Calculated properties

At the PET-OMAD-S (machine-learned potential) level, Si7C (P-4m2) (-2.4% biaxial strain in the (110) plane) shows a V/N of 17 A^3/atom. According to PBEsol, LaGaSe2 (P21) has a lowest zone-centre optic mode frequency (negative when imaginary) of 20.92 1/cm. According to r2SCAN+rVV10, P-1 Fe3Al2Si3(001) on R-3m Ge4As2Te7(0001) has an ideal work of separation (W_sep) of 1.18 J/m2, a shortest distance across the interface of 2.38 Å and a dipole-induced potential shift at the interface of 0.13 eV. According to r²SCAN, Ca5In2N4 (Cmce) has a d ln M/d ln V of 0.23 and a bulk modulus of 71.4 GPa. According to r²SCAN, LaSc2Fe (#123) has a CIE L* of 81, a redness (a*) of -2, a CIE 1976 b* coordinate of 3 and a metric chroma C*ab of 3. According to r²SCAN, Sc2MgTiC (P4/mmm) has a Sc 3d contribution to N(EF) in states per eV per Sc atom of 0.68, a Ti 3d contribution to N(EF) in states per eV per Ti atom of 1.06 and a C 2p contribution to N(EF) in states per eV per C atom of 0.070. According to PBEsol, TiAl3-type Pd3In (I4/mmm) (-1% biaxial strain in the (110) plane) has a lowest zone-centre optic mode frequency (negative when imaginary) of 141.3 1/cm. At the r2SCAN+rVV10 level, Sr3GeTe4 (Pmn21) shows a C44 of 11.4 GPa, a C55 of 10.6 GPa and a C66 of 11.2 GPa.